Task: estimate the r2SCAN+U result for Sr3Mn2RhO9 [P-3m1].
Answer: energy above hull 56 meV/atom, states at Fermi level 0.25 per eV per atom, unenhanced Sommerfeld coefficient 8.8 mJ/(mol K²) and density 5.98 g/cm³

Q: What does r²SCAN give for GaAuTi [P6_3/mmc]?
A: The energy above hull is 9 meV/atom, the cohesive energy is 4.13 eV/atom, the states at Fermi level is 0.55 per eV per atom, the unenhanced Sommerfeld coefficient is 3.90 mJ/(mol K²), the density is 10.6 g/cm³ and the formation energy with spin-orbit coupling is -0.508 eV/atom.

Task: estimate the r²SCAN result for Y2FeAu [P4/mmm].
Answer: energy above hull 195 meV/atom, cohesive energy 4.42 eV/atom, states at Fermi level 0.80 per eV per atom, unenhanced Sommerfeld coefficient 7.60 mJ/(mol K²), density 8.10 g/cm³ and formation energy with spin-orbit coupling -0.351 eV/atom

Task: estimate the r2SCAN+rVV10 result for RbFePuS3 [P21/m].
Answer: energy above hull 37 meV/atom, cohesive energy 4.59 eV/atom, states at Fermi level 0.12 per eV per atom, unenhanced Sommerfeld coefficient 1.68 mJ/(mol K²), density 4.97 g/cm³ and formation energy with spin-orbit coupling -1.466 eV/atom

Task: estimate the r²SCAN result for Ir2Ta2Mg [P4/mbm].
Answer: energy above hull 120 meV/atom, cohesive energy 6.86 eV/atom, states at Fermi level 0.57 per eV per atom, unenhanced Sommerfeld coefficient 6.70 mJ/(mol K²), density 14.82 g/cm³ and formation energy with spin-orbit coupling -0.497 eV/atom

Task: estimate the r2SCAN+rVV10 result for PtRb2As [Cmcm].
Answer: energy above hull 0.0 meV/atom, cohesive energy 3.22 eV/atom, states at Fermi level 0.27 per eV per atom, unenhanced Sommerfeld coefficient 2.52 mJ/(mol K²), density 6.25 g/cm³ and formation energy with spin-orbit coupling -0.494 eV/atom

Task: estimate the r²SCAN result for Al2Au2Ag7 [C2/m].
Answer: energy above hull 74 meV/atom, cohesive energy 3.18 eV/atom, states at Fermi level 0.26 per eV per atom, unenhanced Sommerfeld coefficient 6.8 mJ/(mol K²), density 10.52 g/cm³ and formation energy with spin-orbit coupling -0.088 eV/atom

Q: What does r2SCAN+rVV10 give for PtBa2Ge [R3m]?
A: The energy above hull is 87 meV/atom, the cohesive energy is 4.41 eV/atom, the states at Fermi level is 0.59 per eV per atom, the unenhanced Sommerfeld coefficient is 5.56 mJ/(mol K²), the density is 5.90 g/cm³ and the formation energy with spin-orbit coupling is -0.736 eV/atom.

Task: estimate the r²SCAN result for Ba8RhPt2Ag [P2/m].
Answer: energy above hull 18 meV/atom, cohesive energy 3.46 eV/atom, states at Fermi level 0.35 per eV per atom, unenhanced Sommerfeld coefficient 9.7 mJ/(mol K²), density 5.25 g/cm³ and formation energy with spin-orbit coupling -0.438 eV/atom

Q: What does r²SCAN give for ZrTa3B4 [Pmm2]?
A: The energy above hull is 25 meV/atom, the cohesive energy is 7.63 eV/atom, the states at Fermi level is 0.22 per eV per atom, the unenhanced Sommerfeld coefficient is 4.08 mJ/(mol K²), the density is 11.96 g/cm³ and the formation energy with spin-orbit coupling is -0.840 eV/atom.

Q: What does r²SCAN give for Al2TaZr3C2 [P3m1]?
A: The energy above hull is 73 meV/atom, the cohesive energy is 6.63 eV/atom, the states at Fermi level is 0.37 per eV per atom, the unenhanced Sommerfeld coefficient is 6.88 mJ/(mol K²), the density is 6.71 g/cm³ and the formation energy with spin-orbit coupling is -0.698 eV/atom.

Q: What does r²SCAN give for Cu14AgGa [Amm2]?
A: The energy above hull is 44 meV/atom, the cohesive energy is 3.75 eV/atom, the states at Fermi level is 0.29 per eV per atom, the unenhanced Sommerfeld coefficient is 10.7 mJ/(mol K²) and the density is 9.21 g/cm³.

Task: estimate the r²SCAN result for Cu3RhSr4 [Pmm2].
Answer: energy above hull 43 meV/atom, cohesive energy 3.14 eV/atom, states at Fermi level 0.57 per eV per atom, unenhanced Sommerfeld coefficient 10.72 mJ/(mol K²) and density 4.85 g/cm³

Q: What does r²SCAN give for In3Rh2Ca2 [C2/m]?
A: The energy above hull is 4 meV/atom, the cohesive energy is 3.80 eV/atom, the states at Fermi level is 0.42 per eV per atom, the unenhanced Sommerfeld coefficient is 6.86 mJ/(mol K²) and the density is 6.72 g/cm³.

Q: What does r²SCAN give for Pt2Ag6Au [C2/m]?
A: The energy above hull is 37 meV/atom, the cohesive energy is 3.58 eV/atom, the states at Fermi level is 0.27 per eV per atom, the unenhanced Sommerfeld coefficient is 5.67 mJ/(mol K²), the density is 13.61 g/cm³ and the formation energy with spin-orbit coupling is -0.013 eV/atom.

Task: estimate the r²SCAN result for GaPd2Y5 [I4/mcm].
Answer: energy above hull 29 meV/atom, cohesive energy 4.60 eV/atom, states at Fermi level 0.96 per eV per atom, unenhanced Sommerfeld coefficient 18.16 mJ/(mol K²) and density 6.02 g/cm³

Task: estimate the r²SCAN result for Pt2O3F2 [P-1].
Answer: energy above hull 79 meV/atom, cohesive energy 3.93 eV/atom, states at Fermi level 0.30 per eV per atom, unenhanced Sommerfeld coefficient 4.97 mJ/(mol K²), density 10 g/cm³ and formation energy with spin-orbit coupling -0.864 eV/atom

Task: estimate the r²SCAN result for GaNi2Ti2 [Immm].
Answer: energy above hull 75 meV/atom, cohesive energy 4.74 eV/atom, states at Fermi level 0.83 per eV per atom, unenhanced Sommerfeld coefficient 9.80 mJ/(mol K²) and density 6.80 g/cm³

Task: estimate the r²SCAN result for Ag5Cl5F2 [C2/m].
Answer: energy above hull 21 meV/atom, cohesive energy 2.67 eV/atom, states at Fermi level 0.37 per eV per atom, unenhanced Sommerfeld coefficient 10.4 mJ/(mol K²) and density 5.05 g/cm³

Q: What does r²SCAN give for Mg17PdZn11 [Cm]?
A: The energy above hull is 30 meV/atom, the cohesive energy is 1.83 eV/atom, the states at Fermi level is 0.30 per eV per atom, the unenhanced Sommerfeld coefficient is 20.3 mJ/(mol K²) and the density is 3.93 g/cm³.

Task: estimate the r²SCAN result for AlFeSi2 [Cmcm].
Answer: energy above hull 66 meV/atom, cohesive energy 4.56 eV/atom, states at Fermi level 0.37 per eV per atom, unenhanced Sommerfeld coefficient 3.44 mJ/(mol K²) and density 4.50 g/cm³

Task: estimate the r²SCAN result for RhLa4Si [C2/c].
Answer: energy above hull 70 meV/atom, cohesive energy 4.86 eV/atom, states at Fermi level 0.74 per eV per atom, unenhanced Sommerfeld coefficient 10.44 mJ/(mol K²) and density 6.55 g/cm³

Task: estimate the r2SCAN+U result for NiAmAtO6 [P312].
Answer: energy above hull 99 meV/atom, states at Fermi level 0.03 per eV per atom, unenhanced Sommerfeld coefficient 0.63 mJ/(mol K²), density 8.60 g/cm³ and formation energy with spin-orbit coupling -1.416 eV/atom

Q: What does r²SCAN give for Ti6C5O [C2/m]?
A: The energy above hull is 0.0 meV/atom, the cohesive energy is 7.09 eV/atom, the states at Fermi level is 0.26 per eV per atom, the unenhanced Sommerfeld coefficient is 7.3 mJ/(mol K²) and the density is 5.00 g/cm³.